First-principles data

formula	symmetry	case	functional	remark	result
ZrRh2	P63/mmc	-	r2SCAN meta-GGA	-	avg. Im ε_inter for λ from 800 to 2500 nm 25
LaRuSbO₆	P312, trigonal	-	DFT-LDA	-	largest local magnetic moment (spin contribution) 1.405 μB
YZr₄N₆	Cmcm, orthorhombic	-	r2SCAN meta-GGA	-	shear modulus μ 128 GPa; tensile modulus 320 GPa; Poisson's ratio 0.25; theoretical density 6.36 g/cm³; bulk modulus 214 GPa; elastic anisotropy index Aᵁ 0.25
L12 Ag₃In	-	-	r2SCAN meta-GGA	-	formation energy from the elements -0.03 eV per atom
Ca₄RuAg	C2/c, monoclinic	-	r2SCAN meta-GGA	-	average net Bader charge per Ca atom 1.15 e; average net Bader charge per Ru atom -2.55 e; average net Bader charge per Ag atom -2.06 e
CsYZnCl₆	P312, trigonal	-	r2SCAN+rVV10 shifted to the HSE06 gap	-	long-wavelength index of refraction 1.66; high-frequency dielectric constant 2.75; RI at 589 nm 1.68; long-wavelength birefringence 0.011; 589 nm birefringence 0.013; Abbe number 41
Y₂RuZn₃	R3̄m, rhombohedral	-	r2SCAN meta-GGA	-	interband part of Im ε(ω) at a photon energy of 3 eV 12; interband part of Im ε(ω) at a photon energy of 5 eV 6.5
film of orthorhombic Zr₂Se(010) on hexagonal Ho(101̄1)	-	-	r2SCAN+rVV10	-	work of interfacial separation 2.69 J/m2; shortest interatomic distance across the interface 2.78 angstrom; ΔΦ (Zr₂Se relative to Ho) 0.456 eV
rhombohedral MoS₂	-	uniaxial strain ε = +1.5% along [112̄0]	SevenNet-0+D3(BJ) (machine-learned potential)	-	minimum optical phonon frequency ω_min at the Γ point (imaginary modes negative) 231.1 cm⁻¹
BaMg₂Au₂Ga₂	R3̄m, rhombohedral	-	r2SCAN meta-GGA	-	width of the hyperbolic region 0.00 eV; avg. Im ε_inter for λ from 800 to 2500 nm 25
MnNiPdGa	F4̄3m, cubic	-	r2SCAN meta-GGA	-	net spin moment 1.14 Bohr magnetons per atom
ZrVSn	I4/mmm, tetragonal	-	r2SCAN meta-GGA	-	number of electrons in occupied 5p states per Sn atom 3.2; band center ε_5p − E_F of occupied Sn states -2.78 eV
Rb₄La₃CeSe₈	R3̄m, rhombohedral	at a temperature of 300 K	r2SCAN+rVV10	-	cubic anharmonic force as a percentage of the harmonic force at classical thermal displacements 20; percent 4-phonon contribution to τ⁻¹ of heat-carrying phonons 10
Sb₃O₄F	P2₁/c, monoclinic	V_F defect, at the allowed chemical potentials that minimize its formation energy	r2SCAN with HSE06 band edges	-	midgap formation energy 0.71 eV
SiBiP	Cc, monoclinic	-	r2SCAN+rVV10	-	λ_dip (reflectance) 660 nm; reflectance at the dip 29 %
Cs₂SeBr₆	Fm3̄m, cubic	-	HSE06 hybrid DFT	-	calculated minimum direct band gap 2.76 eV; calculated band gap with SOC 2.41 eV; calculated minimum vertical band gap in the presence of SOC 2.63 eV
SiO₂	Ibam, orthorhombic	n-type conduction	r2SCAN + SOC	-	peak τ-scaled power factor σS²/τ at room temperature 3.0 ×10¹⁰ W/(m K² s); peak τ-scaled power factor σS²/τ at 600 K 8.4 ×10¹⁰ W/(m K² s); peak τ-scaled power factor σS²/τ at 900 K 15 ×10¹⁰ W/(m K² s)
Sr5CaS6	C2/m	-	r2SCAN+rVV10	-	mean on-site interatomic force constant (IFC) for Sr 91 N/m; mean on-site interatomic force constant (IFC) for Ca 72 N/m; mean on-site interatomic force constant (IFC) for S 84 N/m
CsCrVO₃F₃	Pnma, orthorhombic	temperature: 300	HSE06 hybrid DFT	without scattering by spins	κ_ph at room temperature along the most thermally conductive direction, from the BTE at the HSE06 level 2.02 W/m-K; average lattice thermal conductivity without isotope scattering at room temperature from the Boltzmann transport equation using HSE06 1.84 W/m-K; 300 K lattice thermal conductivity (LTC) along a from the Peierls–Boltzmann equation using HSE06 2.02 W/m-K; HSE06 phonon thermal conductivity in the b direction at room temperature from Boltzmann transport theory 1.88 W/m-K; lattice thermal conductivity along the c axis at room temperature (BTE, HSE06) 1.58 W/m-K
Hf₂ON₂	I4/mmm, tetragonal	n-type conduction	HSE06 + SOC	-	900 K Seebeck coefficient when doped to 1e+18 carriers per cubic centimeter -596 μV/K; 900 K Seebeck coefficient when doped to 1e+19 carriers per cubic centimeter -398 μV/K; 900 K Seebeck coefficient when doped to 1e+20 carriers per cubic centimeter -201 μV/K; 900 K Seebeck coefficient when doped to 1e+21 carriers per cubic centimeter -41 μV/K
LaCu₃Si	Cmcm, orthorhombic	-	r2SCAN meta-GGA	-	interband part of Im ε(ω) at a photon energy of 3 eV 11; interband part of Im ε(ω) at a photon energy of 5 eV 8.0
Na₂Ga₂OSe₃	C2, monoclinic	-	HSE06 hybrid DFT	-	calculated minimum vertical band gap 2.976 eV
ZrNiRhIn	F4̄3m, cubic	-	r2SCAN meta-GGA	-	plasma energy 2.12 eV; RMS Fermi velocity 2.69 ×10⁵ m/s; resistivity–mean free path product (ρλ) 31.4 ×10⁻¹⁶ Ω m²
4H-SiC with an a-P₀.₈B₀.₂O₁.₆₇N₀.₄₂ overlayer	-	-	dielectric-dependent PBE0	a learned potential made the glass	calculated gate dielectric bandgap 8.471 eV
InMo₂N₃	P3̄m1, trigonal	-	r2SCAN meta-GGA	-	theoretical density 8.19 g/cm³; energy of cohesion 5.08 eV per atom; DOS at the Fermi level 0.185 per eV per atom
AgNi₂VSe₄	P4̄2m, tetragonal	-	HSE06 hybrid DFT	-	calculated minimum direct band gap 1.48 eV
NaBaPdH₃	P6₃/mmc, hexagonal	-	HSE06 hybrid DFT	-	high-frequency dielectric constant 5.16; index of refraction 2.27; Δn 0.172; reflectance in the transparent region below the gap 0.151; electronic polarizability volume 13.4 Å³ per formula unit
Ca₃Y₃MnSe₈	R3̄m, rhombohedral	-	r2SCAN+rVV10	-	net spin moment 0.00 Bohr magnetons per atom
wurtzite ZnO	P6₃mc, hexagonal	Al_Zn defect, at the allowed chemical potentials that minimize its formation energy	r2SCAN with HSE06 band edges	further charges may be stable	defect formation energy ΔH_D,q (q = +1, E_F = E_V) -2.33 eV
CaMn₂As₂	I4/mmm, tetragonal	couplings: orders-hse06, transition: Néel, kelvin: 300	UppASD on a fit to orders in HSE06	-	highest magnon frequency at room temperature 33.0 THz; linewidth of the highest-frequency magnons at room temperature 1.8 THz; Néel temperature used in the spin-dynamics simulation 851 K
film of SiO₂(100) (P4₁2₁2) on cubic LiZnN(110)	-	-	r2SCAN+rVV10	-	shortest interatomic distance across the interface 1.70 angstrom
Na₅TlF₈	I4̄, tetragonal	-	r2SCAN+rVV10	-	compression modulus 61 GPa